Computed values

compound, functional, specific interface energy γi [J/m^2]
LaSe/ZnO(0001̄) stack, r2SCAN meta-GGA, -2.20
RhO₂/SiGe(001) stack, r2SCAN meta-GGA, -5.00